{"compound": "PdPt7", "space_group": "Fm-3m", "method": "r2SCAN meta-GGA", "cell volume V (32 atoms) [Å³]": 486.7}
{"compound": "monoclinic BaMgAl₂", "space_group": "C2/m", "method": "r2SCAN meta-GGA", "cell volume V (8 atoms) [Å³]": 238.6}
{"compound": "orthorhombic TaRhGe", "space_group": "Pnma", "method": "r2SCAN meta-GGA", "cell volume V [Å³]": 182.8, "number of formula units Z": 4}
{"compound": "CoMnFeS4", "space_group": "Imma", "method": "DFT (PBE)", "remark": "not the ground state", "cell volume V [Å³]": 429.0, "number of atoms in the cell": 28}
{"compound": "cubic Zr₃Sn", "space_group": "Fm3̄m", "method": "SevenNet-0 (machine-learned potential)", "cell volume V [Å³]": 358.6, "number of atoms in the cell": 16}
{"compound": "orthorhombic ScSbTe₃", "space_group": "Pnma", "method": "r2SCAN+D4", "cell volume V (Z = 4) [Å³]": 654.8, "volume per atom [Å³]": 32.74}
{"compound": "rhombohedral Y₂O₃", "space_group": "R3̄c", "method": "DFT-LDA", "cell volume V (hexagonal axes) [Å³]": 417.9, "number of formula units Z": 6, "volume per atom [Å³]": 13.93}
{"compound": "monoclinic AgInSn₂", "space_group": "C2/m", "method": "DFT (PBE)", "cell volume V (Z = 2) [Å³]": 203.8}
{"compound": "triclinic C₅H₅NTe₃", "space_group": "P1̄", "method": "rVV10", "cell volume V [Å³]": 423.2, "number of formula units Z": 2}
{"compound": "orthorhombic Nb₂AsP", "space_group": "Imm2", "method": "PET-OMat-S (machine-learned potential)", "cell volume V [Å³]": 136.1, "number of formula units Z": 2, "volume per atom [Å³]": 17.01}
{"compound": "tetragonal BeZn₃O₄", "space_group": "I4̄2m", "method": "WC", "cell volume V [Å³]": 165.2, "number of formula units Z": 2, "volume per atom [Å³]": 10.33}
{"compound": "rhombohedral SnP₂S₆", "space_group": "R3", "method": "DFT-LDA", "cell volume V (hexagonal axes) [Å³]": 570.8, "number of atoms in the cell": 27}